DFT results

Ga<sub>3</sub>AlAs<sub>4</sub> in No. 8
functional: PET-OMat-S (machine-learned potential)
unit-cell volume: 759.8 Å³
number of atoms in the cell: 32

CdAu<sub>2</sub>Al in No. 123
functional: PET-OMat-S (machine-learned potential)
unit cell volume (Z = 1): 71.94 Å³